First-principles data

I4/mmm Bi2O2Se(103) on Pnma Sb2Se3(101); r2SCAN+rVV10 with HSE06 band edges; valence band offset ΔE_v (positive if lower in the substrate): -0.0773 eV
Zn3PdAg (space group C2/c), in the Ni3PdAg lattice; r2SCAN meta-GGA; average nearest-neighbor distance: 2.556 Å; mean distance d_avg of the 12 nearest atoms from the Zn site: 2.633 Å